Formula  Space group  System  Theory  Remark  Phonon-limited basal-plane resistivity at 300 K [μΩ-cm]  c-axis ρ_e-ph at 300 K [μΩ-cm]  EPC constant λ  Mean free path of electrons at 300 K [nm]
Zr2Y  No. 166  -  DFT-PBEsol  doubtful  91.92  83.59  1.179  1.420
Ru2GaAl  P4/mmm  on the lattice of Co2GaAl  DFT (r2SCAN)  -  4.935  4.991  0.302  11.85
MoNbV2C3  No. 160  -  DFT (r2SCAN)  -  49.58  95.82  0.510  2.848
Pd2Au2Sn  I4/mmm  on the lattice of Pd2Au2Al  DFT (r2SCAN)  -  5.854  6.480  0.258  18.25